Simulation summary

When CuRh2F11 (#45) is calculated with r²SCAN+U+rVV10, the average QTAIM charge of Cu is 1.48 e, the average QTAIM charge of Rh is 2.14 e and the average QTAIM charge of F is -0.52 e. We ran r2SCAN on Pt8Ga2Si (#12) and found that its average QTAIM charge of Pt is -0.46 e, its average QTAIM charge of Ga is 0.94 e and its average QTAIM charge of Si is 1.84 e.